{"compound": "Cl2O3Si2", "space_group": "#148", "method": "r²SCAN+rVV10", "number of electrons in occupied 3p states per Si atom": 1.0, "centre of gravity of the occupied Si 3p states with respect to the top of the valence band [eV]": -4.38, "number of electrons in occupied 2p states per O atom": 5.2, "centre of gravity of the occupied O 2p states with respect to the top of the valence band [eV]": -3.12, "number of electrons in occupied 3p states per Cl atom": 5.3, "centre of gravity of the occupied Cl 3p states with respect to the top of the valence band [eV]": -1.24}
{"compound": "AgAu4Ga", "space_group": "#74", "method": "r²SCAN", "number of electrons in occupied 4d states per Ag atom": 9.9, "mean energy of the filled silver 4d states measured from the Fermi level [eV]": -4.54, "number of electrons in occupied 5d states per Au atom": 9.7, "mean energy of the filled gold 5d states measured from the Fermi level [eV]": -4.60, "number of electrons in occupied 4s states per Ga atom": 1.4, "mean energy of the filled gallium 4s states measured from the Fermi level [eV]": -6.61}
{"compound": "BaPt", "space_group": "#194", "method": "r²SCAN", "number of electrons in occupied 5p states per Ba atom": 6.0, "mean energy of the filled barium 5p states measured from the Fermi level [eV]": -13.89, "number of electrons in occupied 5d states per Pt atom": 9.4, "mean energy of the filled platinum 5d states measured from the Fermi level [eV]": -2.82}
{"compound": "Ga2Ni15Y2", "space_group": "#166", "method": "r²SCAN", "number of electrons in occupied 4p states per Ga atom": 2.5, "mean energy of the filled gallium 4p states measured from the Fermi level [eV]": -4.54}
{"compound": "Y3Rh7Ge4", "space_group": "C2/m", "method": "r²SCAN", "number of electrons in occupied 4d states per Y atom": 2.0, "mean energy of the filled yttrium 4d states measured from the Fermi level [eV]": -2.75, "number of electrons in occupied 4d states per Rh atom": 8.4, "mean energy of the filled rhodium 4d states measured from the Fermi level [eV]": -2.56, "number of electrons in occupied 4s states per Ge atom": 1.3, "mean energy of the filled germanium 4s states measured from the Fermi level [eV]": -9.48}
{"compound": "Y3Ga3Al", "space_group": "C2/m", "method": "r²SCAN", "number of electrons in occupied 3p states per Al atom": 2.1, "mean energy of the filled aluminum 3p states measured from the Fermi level [eV]": -3.27}
{"compound": "Sc5Co4Sn", "space_group": "P4/mmm", "method": "r²SCAN", "number of electrons in occupied 5p states per Sn atom": 3.1, "mean energy of the filled tin 5p states measured from the Fermi level [eV]": -3.26}
{"compound": "NiPdRh", "space_group": "#107", "method": "r²SCAN", "number of electrons in occupied 3d states per Ni atom": 8.7, "mean energy of the filled nickel 3d states measured from the Fermi level [eV]": -2.17, "number of electrons in occupied 4d states per Rh atom": 8.2, "mean energy of the filled rhodium 4d states measured from the Fermi level [eV]": -2.81, "number of electrons in occupied 4d states per Pd atom": 9.3, "mean energy of the filled palladium 4d states measured from the Fermi level [eV]": -3.06}
{"compound": "Au4Bi", "space_group": "#74", "method": "r²SCAN", "number of electrons in occupied 5d states per Au atom": 9.7, "mean energy of the filled gold 5d states measured from the Fermi level [eV]": -4.27, "number of electrons in occupied 6s states per Bi atom": 2.0, "mean energy of the filled bismuth 6s states measured from the Fermi level [eV]": -11.02, "number of electrons in occupied 6p states per Bi atom": 3.2, "mean energy of the filled bismuth 6p states measured from the Fermi level [eV]": -3.93}
{"compound": "Br6SrTh", "space_group": "#51", "method": "r²SCAN+rVV10", "number of electrons in occupied 6d states per Th atom": 2.1, "number of electrons in occupied 5f states per Th atom": 0.6, "centre of gravity of the occupied Th 5f states with respect to the top of the valence band [eV]": -1.79, "number of electrons in occupied 4p states per Br atom": 5.4, "centre of gravity of the occupied Br 4p states with respect to the top of the valence band [eV]": -1.83}
{"compound": "HfTiO4", "space_group": "P1", "method": "r²SCAN", "number of electrons in occupied 5d states per Hf atom": 1.6, "centre of gravity of the occupied Hf 5d states with respect to the top of the valence band [eV]": -3.24, "number of electrons in occupied 3d states per Ti atom": 1.9, "centre of gravity of the occupied Ti 3d states with respect to the top of the valence band [eV]": -3.02, "number of electrons in occupied 2p states per O atom": 4.9, "centre of gravity of the occupied O 2p states with respect to the top of the valence band [eV]": -2.20}
{"compound": "AuGe3Ir4La2", "space_group": "#115", "method": "r²SCAN", "number of electrons in occupied 5d states per Au atom": 9.6, "mean energy of the filled gold 5d states measured from the Fermi level [eV]": -5.06, "number of electrons in occupied 4s states per Ge atom": 1.4, "mean energy of the filled germanium 4s states measured from the Fermi level [eV]": -9.45, "number of electrons in occupied 4p states per Ge atom": 2.8, "mean energy of the filled germanium 4p states measured from the Fermi level [eV]": -4.08}
{"compound": "CuInZn2", "space_group": "#11", "method": "r²SCAN", "number of electrons in occupied 5p states per In atom": 2.9, "mean energy of the filled indium 5p states measured from the Fermi level [eV]": -3.78}
{"compound": "C14H26Mo2N3NaO17", "space_group": "#1", "method": "r²SCAN+U+rVV10", "number of electrons in occupied 2p states per N atom": 3.4, "centre of gravity of the occupied N 2p states with respect to the top of the valence band [eV]": -4.87, "number of electrons in occupied 1s states per H atom": 0.6, "centre of gravity of the occupied H 1s states with respect to the top of the valence band [eV]": -5.82}
{"compound": "Al2BiGa4", "space_group": "#12", "method": "r²SCAN", "number of electrons in occupied 4s states per Ga atom": 1.2, "mean energy of the filled gallium 4s states measured from the Fermi level [eV]": -5.65, "number of electrons in occupied 4p states per Ga atom": 1.9, "mean energy of the filled gallium 4p states measured from the Fermi level [eV]": -3.97, "number of electrons in occupied 3p states per Al atom": 1.9, "mean energy of the filled aluminum 3p states measured from the Fermi level [eV]": -4.48}
{"compound": "Au9Mn2Pd", "space_group": "#123", "method": "r²SCAN", "number of electrons in occupied 3d states per Mn atom": 5.4, "mean energy of the filled manganese 3d states measured from the Fermi level [eV]": -3.78, "number of electrons in occupied 4d states per Pd atom": 9.5, "mean energy of the filled palladium 4d states measured from the Fermi level [eV]": -2.11, "number of electrons in occupied 5d states per Au atom": 9.7, "mean energy of the filled gold 5d states measured from the Fermi level [eV]": -4.60}
{"compound": "H2IRb3", "space_group": "#164", "method": "r²SCAN+rVV10", "number of electrons in occupied 4p states per Rb atom": 6.0, "centre of gravity of the occupied Rb 4p states with respect to the top of the valence band [eV]": -10.39, "number of electrons in occupied 1s states per H atom": 1.6, "centre of gravity of the occupied H 1s states with respect to the top of the valence band [eV]": -0.24, "number of electrons in occupied 5p states per I atom": 5.7, "centre of gravity of the occupied I 5p states with respect to the top of the valence band [eV]": -1.28}
{"compound": "CuNi2Pd", "space_group": "#123", "method": "r²SCAN", "number of electrons in occupied 3d states per Ni atom": 8.8, "mean energy of the filled nickel 3d states measured from the Fermi level [eV]": -1.74, "number of electrons in occupied 4d states per Pd atom": 9.4, "mean energy of the filled palladium 4d states measured from the Fermi level [eV]": -3.44, "number of electrons in occupied 3d states per Cu atom": 9.7, "mean energy of the filled copper 3d states measured from the Fermi level [eV]": -2.70}
{"compound": "FeGeMgO4", "space_group": "#74", "method": "r²SCAN+U", "number of electrons in occupied 2p states per O atom": 5.2, "centre of gravity of the occupied O 2p states with respect to the top of the valence band [eV]": -4.30}
{"compound": "F6KPdRh", "space_group": "#74", "method": "r²SCAN", "number of electrons in occupied 3p states per K atom": 6.0, "centre of gravity of the occupied K 3p states with respect to the top of the valence band [eV]": -12.73, "number of electrons in occupied 4d states per Pd atom": 8.3, "centre of gravity of the occupied Pd 4d states with respect to the top of the valence band [eV]": -1.98, "number of electrons in occupied 4d states per Rh atom": 7.1, "centre of gravity of the occupied Rh 4d states with respect to the top of the valence band [eV]": -2.19}
{"compound": "O12TaTl2U3", "space_group": "#2", "method": "r²SCAN+U", "number of electrons in occupied 5f states per U atom": 2.4, "centre of gravity of the occupied U 5f states with respect to the top of the valence band [eV]": -2.44, "number of electrons in occupied 5d states per Ta atom": 2.2, "centre of gravity of the occupied Ta 5d states with respect to the top of the valence band [eV]": -4.45, "number of electrons in occupied 2p states per O atom": 4.6, "centre of gravity of the occupied O 2p states with respect to the top of the valence band [eV]": -2.94}
{"compound": "Al5Rh", "space_group": "#140", "method": "r²SCAN", "number of electrons in occupied 4d states per Rh atom": 8.5, "mean energy of the filled rhodium 4d states measured from the Fermi level [eV]": -3.68, "number of electrons in occupied 3p states per Al atom": 2.1, "mean energy of the filled aluminum 3p states measured from the Fermi level [eV]": -3.82}
{"compound": "Y8GeSb4Se3", "space_group": "R-3m", "method": "r²SCAN+rVV10", "number of electrons in occupied 5s states per Sb atom": 1.5, "mean energy of the filled antimony 5s states measured from the Fermi level [eV]": -9.71, "number of electrons in occupied 5p states per Sb atom": 3.9, "mean energy of the filled antimony 5p states measured from the Fermi level [eV]": -2.77, "number of electrons in occupied 4p states per Se atom": 4.7, "mean energy of the filled selenium 4p states measured from the Fermi level [eV]": -4.82}
{"compound": "AgBaF6Pd", "space_group": "#1", "method": "r²SCAN", "number of electrons in occupied 4d states per Ag atom": 9.9, "centre of gravity of the occupied Ag 4d states with respect to the top of the valence band [eV]": -1.02, "number of electrons in occupied 5p states per Ba atom": 5.9, "centre of gravity of the occupied Ba 5p states with respect to the top of the valence band [eV]": -10.45, "number of electrons in occupied 4d states per Pd atom": 8.0, "centre of gravity of the occupied Pd 4d states with respect to the top of the valence band [eV]": -3.05}
{"compound": "Ca2PtPuO6", "space_group": "C2/m", "method": "r²SCAN+U", "number of electrons in occupied 5d states per Pt atom": 8.2, "centre of gravity of the occupied Pt 5d states with respect to the top of the valence band [eV]": -2.36, "number of electrons in occupied 6d states per Pu atom": 1.6, "centre of gravity of the occupied Pu 6d states with respect to the top of the valence band [eV]": -4.76, "number of electrons in occupied 5f states per Pu atom": 4.8, "centre of gravity of the occupied Pu 5f states with respect to the top of the valence band [eV]": -2.50}
{"compound": "BaO4SiZn", "space_group": "#8", "method": "r²SCAN", "number of electrons in occupied 2p states per O atom": 5.3, "centre of gravity of the occupied O 2p states with respect to the top of the valence band [eV]": -2.31}
{"compound": "La5Pt2Ru", "space_group": "#12", "method": "r²SCAN", "number of electrons in occupied 5d states per Pt atom": 8.9, "mean energy of the filled platinum 5d states measured from the Fermi level [eV]": -3.79}
{"compound": "AlGa4Sr2Zn3", "space_group": "#115", "method": "r²SCAN", "number of electrons in occupied 3d states per Zn atom": 9.9, "mean energy of the filled zinc 3d states measured from the Fermi level [eV]": -7.51, "number of electrons in occupied 4s states per Ga atom": 1.4, "mean energy of the filled gallium 4s states measured from the Fermi level [eV]": -6.26, "number of electrons in occupied 4p states per Ga atom": 2.9, "mean energy of the filled gallium 4p states measured from the Fermi level [eV]": -2.55}
{"compound": "AlHoPd", "space_group": "#62", "method": "r²SCAN", "number of electrons in occupied 5d states per Ho atom": 2.1, "mean energy of the filled holmium 5d states measured from the Fermi level [eV]": -2.59, "number of electrons in occupied 4d states per Pd atom": 9.2, "mean energy of the filled palladium 4d states measured from the Fermi level [eV]": -3.98, "number of electrons in occupied 3p states per Al atom": 2.3, "mean energy of the filled aluminum 3p states measured from the Fermi level [eV]": -2.80}
{"compound": "CaRuGe", "space_group": "P4/nmm", "method": "r²SCAN", "number of electrons in occupied 4d states per Ru atom": 7.7, "mean energy of the filled ruthenium 4d states measured from the Fermi level [eV]": -2.05, "number of electrons in occupied 4s states per Ge atom": 1.5, "mean energy of the filled germanium 4s states measured from the Fermi level [eV]": -8.91, "number of electrons in occupied 4p states per Ge atom": 3.2, "mean energy of the filled germanium 4p states measured from the Fermi level [eV]": -2.98}
{"compound": "Ni5Ir", "space_group": "P-62m", "method": "r²SCAN", "number of electrons in occupied 3d states per Ni atom": 8.8, "mean energy of the filled nickel 3d states measured from the Fermi level [eV]": -2.32, "number of electrons in occupied 5d states per Ir atom": 8.0, "mean energy of the filled iridium 5d states measured from the Fermi level [eV]": -3.82}
{"compound": "F6LaV", "space_group": "#225", "method": "r²SCAN+U", "number of electrons in occupied 2p states per F atom": 5.5, "centre of gravity of the occupied F 2p states with respect to the top of the valence band [eV]": -4.60}